First-principles data

1. trigonal LiLaPt2Ge2 (P-3m1): r2SCAN total DOS at the Fermi energy calculated with SOC 0.36 per eV per atom
2. monoclinic YAu6Sn (C2/m): r2SCAN total DOS at the Fermi energy calculated with SOC 0.24 per eV per atom
3. TaMoC (P4/nmm): r2SCAN total DOS at the Fermi energy calculated with SOC 0.56 per eV per atom
4. HoPtGe2 (Immm): r2SCAN total DOS at the Fermi energy calculated with SOC 0.26 per eV per atom
5. orthorhombic YSc2Sb (Cmcm): r2SCAN+rVV10 total DOS at the Fermi energy calculated with SOC 0.85 per eV per atom
6. monoclinic ordered ZrTe0.5Se1.5 (C2/m): r2SCAN+rVV10 total DOS at the Fermi energy calculated with SOC 0.03 per eV per atom
7. tetragonal Li2Mg2PdPtSn2 (P-4m2): r2SCAN total DOS at the Fermi energy calculated with SOC 0.27 per eV per atom
8. tetragonal Hf2CrRh (P4/mmm): r2SCAN total DOS at the Fermi energy calculated with SOC 0.49 per eV per atom, cohesive energy including spin-orbit coupling 5.64 eV/atom